[r²SCAN] La2GaN3 (C2/c), (10-1) surface, ending in LaGa over LaN2: tensile surface stress averaged over directions = 0.7 N/m